* HfZrO4 in Pc, F on O's site next to interstitial H, an ordered alloy: HSE06 (remark: shallow levels aren't counted) highest stable charge 2 e, lowest stable charge -2 e
* NaGaH₃BP₂O₁₀ in C2/c, no. 15: r2SCAN field gradient Vzz (Na) 0.30 ×10²¹ V/m², field gradient's asymmetry (Na) 0.74, quadrupole coupling size (Na) 0.746 MHz, highest NQR line (Na) 0.405 MHz, field gradient Vzz (Ga) 2.70 ×10²¹ V/m², field gradient's asymmetry (Ga) 0.80